{"compound": "MgZnZr₆", "space_group": "Pm3̄", "method": "r2SCAN meta-GGA", "average QTAIM charge of Mg [e]": 1.40, "average QTAIM charge of Zr [e]": 0.01, "average QTAIM charge of Zn [e]": -1.49}